DFT results

Sc6Ni5Ge (space group Cmmm) by r2SCAN → wavelength of the reflectance dip 660 nm, reflectance at the dip 34 %
FeCdGe2As4 (space group I-4) by LDA → magnetization M 0.44 μB per atom
K₃TaTeSe₃ (space group R3m) by r²SCAN+rVV10 shifted to the HSE06 gap → no(589 nm) 2.40, RI at 589 nm (along c) 2.44
BaInF₆ (space group P2/c) by HSE06 → calculated min. direct gap 3.14 eV
Ga2GeO5 (space group C2/m) by r2SCAN → mass density 5.23 g/cm^3, energy above the convex hull of competing phases 30 meV atom⁻¹, cohesive energy Ec 4.93 eV per atom [measured: Ga2GeO5 (Pnnm): density 4.98 g/cm³]
InGaAlN₃ (space group Cm) by r2SCAN → conduction-band effective mass 0.18 mₑ
Sc₂Re₃Si₄ (space group P4₁2₁2) by r2SCAN → resistivity × MFP, worst axis 61.1 ×10⁻¹⁶ Ω m²
TlOCl (space group Pmmn) by HSE06+D3(BJ) → calculated energy gap 1.95 eV
InGa6Sb5As2 (space group R3m), +1.5% biaxial strain in the (0001) plane by PBEsol → DOS within ~0.4 eV of EF 0.062 states/eV per atom, strain energy 4.289 meV atom⁻¹, half-trace of the in-plane stress tensor (compression negative) 1.692 GPa
PdNiF₆ (space group R3̄) by mBEEF (remark: doubtful: it includes the strain energy of another functional's geometry) → formation enthalpy -1.83 eV per atom
MgPt₂ (space group I4₁/amd) by r2SCAN → second-order elastic constant C11 249 GPa, second-order elastic constant C12 148 GPa, second-order elastic constant C13 143 GPa, second-order elastic constant C33 251 GPa, second-order elastic constant C44 89.8 GPa, second-order elastic constant C66 105 GPa
Sr₂PdGe (space group Amm2) by r2SCAN → electronic density of states at the Fermi level N(EF) 0.51 per eV per atom
Sc₄AuGa₃ (space group P4/mmm), substitutional Li impurity at the Au site (LiAu), 1 in 4 by HSE06 → DOS within ~0.4 eV of EF 0.410 states/eV per atom
strontium pyrotantalate (space group Cmcm) by r2SCAN → B/G ratio 1.83, longitudinal wave velocity 5.89 km/s, shear wave velocity 3.31 km/s, average acoustic velocity 3.68 km/s, Debye temperature θD 455 K, minimal lattice thermal conductivity (k_min) 1.2 W/mK
Ge₂SeS (space group Pmc2₁), substitutional vanadium impurity at the Ge site, site 2b at 0.5 0.36 0.25 by r²SCAN+rVV10 with HSE06 band edges (remark: further charges may be stable) → full width at half maximum of the emission band at 300 K for hole capture at charge -2 0.29 eV
Bi₃SbS₆ (space group Cmc2₁) by r²SCAN and r²SCAN+rVV10 → maximum electronic contribution to the Pockels coefficient 2.09 pm/V
scandium niobate (space group Pnc2), interstitial Sc (Scᵢ), in the growth that favours it most by r²SCAN with HSE06 band edges (remark: further charges may be stable) → ΔEf(q = +3) with the Fermi energy at the VBM -8.16 eV, ΔEf(q = +2) with the Fermi energy at the VBM -4.35 eV, ΔEf(q = +1) with the Fermi energy at the VBM -0.26 eV, ΔEf(q = 0) with the Fermi energy at the VBM 3.76 eV
Tm₃Pt₄ (space group R3̄) by r2SCAN → average volume per atom 19.5 A^3/atom
ScHfIrZn (space group F4̄3m) by r2SCAN → bare intraband plasma frequency ħω_p 3.02 eV, energy of the lowest plasmon mode 14.92 eV, Q_LSP (−ε′/ε″) at 633 nm 0.05, total solar absorptance of an opaque surface 49 %, VLT (10 nm film) 43 %, absorptive part ε2 of the interband dielectric function averaged from 800 to 2500 nm 34
Fe₃ZnCd₂ (space group P4/mmm) by PBEsol → DOS within ~0.2 eV of EF 0.563 states/eV per atom, spin polarisation near the Fermi level -46.64 %, max. atomic spin moment ms 2.535 μ_B, magnetocrystalline anisotropy energy E_MCA (positive favors an easy axis) 0.043 meV atom⁻¹, MCA energy density (+ easy axis, − easy plane) 0.485 MJ/m³, element-resolved orbital moment for the most magnetic element 0.071 μ_B
YMn₃O₅ (space group P3m1) by r2SCAN → G-modulus 45 GPa, Young's modulus E 122 GPa
Li₅SiSb₄ (space group C2/m) by r2SCAN → G-modulus 15 GPa, Young's modulus E 39 GPa
Sr₅Se₄Te (space group Immm), +1.2% uniaxial strain along [001] by r2SCAN → unit-cell parameter a 4.468 angstrom, unit-cell edge length b 6.372 angstrom, unit-cell parameter c 22.77 angstrom, mass density 4.515 g/cm^3, mean nearest-neighbour distance 3.147 angstrom, minimum first-shell coordination distance d_min of Te 3.186 angstrom
Au₂ZrAl (111) (space group Fm3̄m), outermost layer a half-occupied layer of Al, subsurface Au by r2SCAN → workfunction 4.57 eV